Simulation summary

r2SCAN predicts that Rh1 S2 Zr6 (Pnnm, no. 58) has a mean Bader charge (Zr) of 0.93 e, a mean Bader charge (Rh) of -2.34 e and a mean Bader charge (S) of -1.63 e.
r2SCAN predicts that La3 Ni1 Pt3 (Imm2, no. 44) has a resistivity times mean free path along worst axis of 33.8 ×10⁻¹⁶ Ω m².